Calculated properties

Q: What does HSE06 give for rhombohedral CdInSbTe in R3m, no. 160?
A: The optical dielectric constant is 10.1, the refractive index is 3.17, the birefringence Δn is 0.114, the normal-incidence reflectivity from ε∞ is 0.271 and the optical polarizability is 24.9 Å³ per formula unit.

Task: estimate the r2SCAN and r2SCAN+rVV10 result for orthorhombic Cs2CuNbSe4 in Fddd, no. 70.
Answer: optical dielectric constant 4.59, ionic contribution to the dielectric constant 2.18, refractive index 2.14, birefringence Δn 0.383, normal-incidence reflectivity from ε∞ 0.132 and optical polarizability 34.3 Å³ per formula unit

Task: estimate the HSE06 result for BaSnSeS in P63mc.
Answer: optical dielectric constant 8.02, refractive index 2.83, birefringence Δn 0.328, normal-incidence reflectivity from ε∞ 0.228 and optical polarizability 22.1 Å³ per formula unit

Task: estimate the r2SCAN and r2SCAN+rVV10 result for monoclinic HgC4N2H4Cl2 in C2/m, no. 12.
Answer: optical dielectric constant 3.44, ionic contribution to the dielectric constant 2.78, refractive index 1.86, birefringence Δn 0.145, normal-incidence reflectivity from ε∞ 0.090 and optical polarizability 17.9 Å³ per formula unit

Task: estimate the r2SCAN+U and HSE06 result for rhombohedral Bi2FeCrO6 in R3, no. 146.
Answer: optical dielectric constant 6.28, ionic contribution to the dielectric constant 38.1, refractive index 2.50, birefringence Δn 0.095, normal-incidence reflectivity from ε∞ 0.184 and optical polarizability 18.7 Å³ per formula unit

Task: estimate the r2SCAN result for orthorhombic Rb2NiAs2 in Cmcm, no. 63.
Answer: optical dielectric constant 7.48

Q: What does r2SCAN give for orthorhombic BaAu2P4 in Fddd, no. 70?
A: The optical dielectric constant is 11.3, the ionic contribution to the dielectric constant is 8.39, the refractive index is 3.37, the birefringence Δn is 0.738, the normal-incidence reflectivity from ε∞ is 0.294 and the optical polarizability is 30.2 Å³ per formula unit.

Q: What does HSE06 give for monoclinic FeC6O4Cl2·3H2O in C2/c, no. 15?
A: The optical dielectric constant is 3.83, the refractive index is 1.96, the birefringence Δn is 0.746, the normal-incidence reflectivity from ε∞ is 0.105 and the optical polarizability is 26.7 Å³ per formula unit.

Q: What does r2SCAN+U and HSE06 give for triclinic CaCo3V4O12 in P1, no. 1?
A: The optical dielectric constant is 6.55, the refractive index is 2.56, the birefringence Δn is 0.145, the normal-incidence reflectivity from ε∞ is 0.192, the optical polarizability is 30.8 Å³ per formula unit and the highest polar longitudinal optical phonon frequency is 829 cm⁻¹.

Q: What does r2SCAN+U and HSE06 give for trigonal CsV(SO4)2 in P-3, no. 147?
A: The optical dielectric constant is 2.63, the ionic contribution to the dielectric constant is 3.78, the refractive index is 1.62, the birefringence Δn is 0.041, the normal-incidence reflectivity from ε∞ is 0.056 and the optical polarizability is 15.4 Å³ per formula unit.

Task: estimate the r2SCAN result for monoclinic Ca3ZrSi2O9 in P21/c, no. 14.
Answer: optical dielectric constant 3.12, ionic contribution to the dielectric constant 8.44, refractive index 1.77, birefringence Δn 0.027, normal-incidence reflectivity from ε∞ 0.077 and optical polarizability 19.3 Å³ per formula unit
In the lab, it shows a refractive index of 1.67 (baghdadite, at 589 nm, greatest principal value).

Q: What does HSE06 give for spinel MgSc2Se4 in Fd-3m, no. 227?
A: The optical dielectric constant is 6.15, the refractive index is 2.48, the birefringence Δn is 0.000, the normal-incidence reflectivity from ε∞ is 0.181 and the optical polarizability is 26.3 Å³ per formula unit.

Q: What does HSE06 give for tetragonal Sr2Sc2O5 in P4/mmm, no. 123?
A: The optical dielectric constant is 3.69, the refractive index is 1.92, the birefringence Δn is 0.034, the normal-incidence reflectivity from ε∞ is 0.099 and the optical polarizability is 14.7 Å³ per formula unit.

Task: estimate the HSE06 result for monoclinic Li5TaO5 in C2/c, no. 15.
Answer: optical dielectric constant 2.93, refractive index 1.71, birefringence Δn 0.060, normal-incidence reflectivity from ε∞ 0.069 and optical polarizability 10.6 Å³ per formula unit

Q: What does r2SCAN give for monoclinic Sr2PtSnO6 in P21/c, no. 14?
A: The optical dielectric constant is 5.82, the ionic contribution to the dielectric constant is 8.59, the refractive index is 2.41, the birefringence Δn is 0.015, the normal-incidence reflectivity from ε∞ is 0.171 and the optical polarizability is 18.9 Å³ per formula unit.

Q: What does HSE06 give for monoclinic Ba3B2S6 in C2/c, no. 15?
A: The optical dielectric constant is 4.08, the refractive index is 2.02, the birefringence Δn is 0.147, the normal-incidence reflectivity from ε∞ is 0.114 and the optical polarizability is 34.9 Å³ per formula unit.

Q: What does r2SCAN give for monoclinic VO(AsO4) in Cc, no. 9?
A: The optical dielectric constant is 4.34, the lowest optical phonon frequency ω_opt(Γ) is 85 cm⁻¹, the maximum zone-center phonon frequency with LO-TO splitting is 1086 cm⁻¹ and the mean polar phonon frequency is 282 cm⁻¹.

Q: What does r2SCAN+U and HSE06 give for Mn13Al4Sb2Si2O28 in C2/m?
A: The optical dielectric constant is 3.50, the ionic contribution to the dielectric constant is 6.92, the refractive index is 1.87, the birefringence Δn is 0.039, the normal-incidence reflectivity from ε∞ is 0.092 and the optical polarizability is 61.9 Å³ per formula unit.
As measured, it has a refractive index of 1.95 (katoptrite, single crystal, at 589 nm, greatest principal value).

Task: estimate the PBEsol+U result for monoclinic KEuPdO3 in C2/m, no. 12.
Answer: optical dielectric constant 5.79, ionic contribution to the dielectric constant 8.35, refractive index 2.41, birefringence Δn 0.629, normal-incidence reflectivity from ε∞ 0.170 and optical polarizability 13.2 Å³ per formula unit

Task: estimate the HSE06 result for cubic TaMnFeGe in F-43m, no. 216.
Answer: optical dielectric constant 20.5, refractive index 4.52, birefringence Δn 0.000, normal-incidence reflectivity from ε∞ 0.407 and optical polarizability 10.5 Å³ per formula unit

Q: What does r2SCAN+U and HSE06 give for hexagonal CeBr3 in P63/m, no. 176?
A: The optical dielectric constant is 4.08, the ionic contribution to the dielectric constant is 6.38, the refractive index is 2.02, the birefringence Δn is 0.110, the normal-incidence reflectivity from ε∞ is 0.114 and the optical polarizability is 15.2 Å³ per formula unit.
As measured, CeBr3 (P63/m) has a refractive index of 1.9 (at 370 nm, at emission peak wavelength).

Task: estimate the HSE06 result for monoclinic Ca2YAgS4 in P2/m, no. 10.
Answer: optical dielectric constant 5.33, refractive index 2.31, birefringence Δn 0.045, normal-incidence reflectivity from ε∞ 0.156 and optical polarizability 25.1 Å³ per formula unit

Task: estimate the r2SCAN and r2SCAN+rVV10 result for monoclinic BiBr3 in C2/m, no. 12.
Answer: optical dielectric constant 4.55, ionic contribution to the dielectric constant 7.02, refractive index 2.13, birefringence Δn 0.248, normal-incidence reflectivity from ε∞ 0.131 and optical polarizability 18.3 Å³ per formula unit

Task: estimate the HSE06 result for rhombohedral Sr4MgRe2O12 in R-3m, no. 166.
Answer: optical dielectric constant 4.23, refractive index 2.06, birefringence Δn 0.014, normal-incidence reflectivity from ε∞ 0.119 and optical polarizability 29.3 Å³ per formula unit